Computed values

With r2SCAN+rVV10, we obtain for HgTaS<sub>2</sub> (space group R-3m) a modulus of rigidity of 20.9 GPa, a modulus of elasticity in tension of 52.9 GPa, a Poisson's ratio of 0.27, a crystal density of 8.64 g/cm3, an inverse volume compressibility of 33.4 GPa and an elastic anisotropy (universal index) of 8.1. Calculations on Y<sub>5</sub>PtZn<sub>4</sub> (space group P4/mmm) with DFT-r2SCAN yield an ω<sub>p</sub> of 3.73 eV, a root-mean-square Fermi velocity of 3.93 ×10⁵ m/s, a figure of merit ρ<sub>0λ</sub> of 15.1 ×10⁻¹⁶ Ω m², a minimum plasma frequency of 3.00 eV, a largest principal plasma frequency of 4.04 eV and a ρ<sub>0λ</sub> along the best axis of 13.2 ×10⁻¹⁶ Ω m². With r2SCAN+U, we obtain for Sr2FeAl3O8 (space group P21) (at 300 K) a lattice thermal conductivity of 2.2 W/m·K, a phonon thermal conductivity of the isotopically pure crystal of 2.2 W/m·K, a κ<sub>L</sub> at 100 nm grain size of 1.7 W/m·K, a lattice component of thermal diffusivity of 1.0 mm²/s, a C<sub>V</sub>/V of 2.13 MJ/(m³ K) and a heat-capacity-weighted relative anharmonic linewidth (% of phonon frequency) of 2.5. Calculations on AgAuSn (space group I4mm) with AM05 yield a DOS within ~0.2 eV of E<sub>F</sub> of 0.257 states/eV per atom, a mean carrier speed at the Fermi energy of 11.05 10⁵ m/s and a ΔE (vs. F-43m phase) of -72.52 meV atom⁻¹. Calculations on Fe<sub>3</sub>As (space group Pm-3m) with DFT-r2SCAN yield a volume dependence of the magnetic moment, ∂ln m/∂ln V of 0.45 and an inverse volume compressibility of 155 GPa. Calculations on Sr2GeO4 (space group Fddd) with DFT-r2SCAN yield a modulus of rigidity of 31.2 GPa, a modulus of elasticity in tension of 83.5 GPa, a Poisson's ratio of 0.34, a crystal density of 4.61 g/cm3, an inverse volume compressibility of 85.2 GPa and an elastic anisotropy (universal index) of 1.5. Calculations on Ni3Ti-type TiPt<sub>3</sub> with r2SCAN with spin–orbit coupling (remark: The undoped crystal's own electrons and holes change the coefficient by 10 μV/K or more up to 10²¹ per cm³ at 300 K, up to 10²¹ at 600 K and up to 10²¹ at 900 K, and the second set's often at heavier doping and lower temperature too. Those values, of which some even have their sign reversed, hang on the overlap, and on giving electrons and holes the same relaxation time. HSE06 gives these bands no gap) yield a σ/τ at zero doping and T = 300 K of 30 ×10¹⁸ per Ω m s, a σ/τ at zero doping and T = 600 K of 40 ×10¹⁸ per Ω m s and a σ/τ at zero doping and T = 900 K of 53 ×10¹⁸ per Ω m s. Calculations on Zr<sub>6</sub>NiTe<sub>2</sub> (space group P-62m) with DFT-r2SCAN yield a modulus of rigidity of 66.7 GPa, a modulus of elasticity in tension of 169 GPa, a Poisson's ratio of 0.27, a crystal density of 7.47 g/cm3, an inverse volume compressibility of 121 GPa and an elastic anisotropy (universal index) of 0.02.